Computed values

Compound; Symmetry; Theory; Unit cell volume (hexagonal axes, Z = 3) [Å³]
BaPbTa₁₅O₃₂; R3; vdW-DF3-opt2; 1874